{"compound": "LaYPd2As2O2", "space_group": "P4mm", "system": "slab: large", "method": "RPBE", "adsorption energy of CO by RPBE [eV]": -0.49}